Computed values

| Compound | Symmetry | System | Method | Remark | Result |
|---|---|---|---|---|---|
| 2D heterostructure PtSeS/PtTeS | - | - | r2SCAN+rVV10 | - | binding energy 15.4 meV/Å²; spacing 3.22 Å; interface dipole -0.0968 eV |
| amorphous SiO2/largely crystalline HfO2 with a mixed oxide layer of 50% Pb and 50% Sr | - | - | r²SCAN | a learned potential made the glass | threshold shift -1.064 V; added thickness 2.769 Å; energy per cation from its crystalline oxide -0.796 eV |
| MgPt6Zn | Fm-3m | - | WC | - | energy of formation -0.46 eV per atom |
| Rb2LiNbS4 | P-1 | - | r2SCAN+rVV10 | - | electrons per atom (filled shells, Rb 4p) 6.0; band centre from the valence band top (filled shells, Rb 4p) -9.85 eV; electrons per atom (filled shells, Nb 4d) 3.9; electrons per atom (filled shells, S 3p) 4.8; band centre from the valence band top (filled shells, S 3p) -1.51 eV |
| CuGaTe2(110)/CdSnAs2(110) heterojunction | - | - | HSE06 | not checked against measurements | valence offset (film less substrate) 0.21 eV; conduction offset (film less substrate) 1.23 eV |
| Cs(NH3)2NH2 | C2221 | - | r2SCAN+rVV10 | - | calculated band gap 2.63 eV |
| Ba4PI5 | C2/m | - | PBEsol | doubtful | mean electron mass 0.51 electron masses |
| Nb2O2IBr3 | P1 | +1% uniaxial strain along [010] | HISS | - | calculated smallest direct gap 2.362 eV |
| orthorhombic BaSi2 | Pnma | +1% uniaxial strain along [001] | PET-OMat-S (machine-learned potential) | - | energy relative to the unstrained cell 0.383 meV/atom; uniaxial stress, positive in tension 0.417 GPa |
| Rb4K2BiSb | P-6m2 | - | r2SCAN+rVV10 | - | nearest neighbours (K–Bi) 3.56 Å; nearest neighbours (K–Sb) 3.56 Å; nearest neighbours (Rb–Rb) 3.71 Å; nearest neighbours (Rb–Sb) 3.76 Å |
| reidite (ZrSiO4) | I41/a | O interstitial (O_i) | r2SCAN with HSE06 band edges | - | emission width at 300 K (electron capture at charge +1) 0.73 eV |
| Hf3Co4Zn | R-3m | - | MACE-MPA-0 (machine-learned potential) | - | elastic constant C44 46.14 GPa; Poisson's ratio (Hill average) 0.341; longitudinal speed of sound in a polycrystal 4.474 km/s; transverse speed of sound in a polycrystal 2.199 km/s; elastic Debye temperature 301.0 K |
| FeCN3H6S2 | C2/m | - | the RPA on the spins' coupling (on r2SCAN+U's orbitals) | - | lead of parallel spins by the RPA -571 meV per magnetic atom |
| Sr2Ga7Al | P-4m2 | - | r²SCAN | - | plasma frequency 4.19 eV; rms Fermi velocity 8.76 ×10⁵ m/s; resistivity times mean free path 26.2 ×10⁻¹⁶ Ω m²; lowest plasma frequency 2.39 eV; highest plasma frequency 4.85 eV; resistivity times mean free path along best axis 20.1 ×10⁻¹⁶ Ω m² |
| amorphous Al0.5Si0.5O1.55N0.13 | - | - | r2SCAN+rVV10 | a learned potential made the glass | Cahill-Pohl minimum thermal conductivity at 300 K 1.3 W/(m K); Cahill-Pohl minimum thermal conductivity at high temperature 1.6 W/(m K); longitudinal speed of sound 7.15 km/s; transverse speed of sound 4.11 km/s |
| CuFe3Cr8S16 | R3m | - | r²SCAN | - | electrons per atom (filled shells, S 3p) 4.7; band centre from the Fermi level (filled shells, S 3p) -3.82 eV |